Computed values

crystal, space group, functional, result
Be2N3V, No. 36, r²SCAN, unit cell volume (Z = 4) 207.6 Å³
Li3Ni2O6Sb, No. 12, r2SCAN+U, unit cell volume (24 atoms) 224.4 Å³
NaBeSb, P63/mmc, r2SCAN+rVV10, unit cell volume 136.4 Å³; number of atoms in the cell 6
Nb4O15Sr5, No. 165, r2SCANh, unit cell volume 635.0 Å³; number of atoms in the cell 48
AlCu2O4Sc, No. 164, rigid-ion Morse (force field), unit cell volume (8 atoms) 90.66 Å³
B2SiY, No. 55, r²SCAN, unit cell volume (16 atoms) 227.0 Å³; volume per atom 14.19 Å³
B6ScZr2, No. 191, r²SCAN, unit cell volume 91.80 Å³; number of formula units Z 1; volume per atom 10.20 Å³
Al2GaSb3, No. 146, PBEsol, unit cell volume (hexagonal axes) 1042 Å³; number of atoms in the cell 36; volume per atom 28.94 Å³
Al6Hf2Sc, No. 191, r²SCAN, unit cell volume (9 atoms) 158.7 Å³
MgN2Zr, No. 166, HSE06, "unit cell volume (hexagonal axes, Z = 3) 136.4 Å³; volume per atom 11.37 Å³"
AgCuNi6Pb11Sn, No. 6, HISS, unit cell volume (Z = 1) 430.4 Å³; volume per atom 21.52 Å³
OsZr5, No. 12, r²SCAN, unit cell volume (Z = 2) 254.9 Å³; volume per atom 21.24 Å³